AgSnO5P (C2/c), native O interstitial by r2SCAN with HSE06 band edges (remark: further charges may be stable) -> unpaired-electron count n_unp at a net charge of 0 0.00, unpaired-electron count n_unp at a net charge of -1 1, unpaired-electron count n_unp at a net charge of -2 0.00
amorphous 44.9Ta2O5–55.1SiO2 (mol%) by r2SCAN+rVV10 (remark: a learned potential made the glass) -> average Born effective charge of O -2.19 e, average Born effective charge of Si 3.87 e, average Born effective charge of Ta 5.83 e
Mg2SiSe4 (Pnma) by r2SCAN -> net magnetic moment μ 0.0 μ_B/atom
ZnNaRbS2 (C2/c) by r2SCAN+rVV10 -> V_zz(S) -4.96 ×10²¹ V/m², EFG asymmetry parameter η at the S site 0.66, absolute value of eQV_zz/h at the sulfur nucleus 8.33 MHz, maximum sulfur nuclear quadrupole resonance (NQR) frequency 4.45 MHz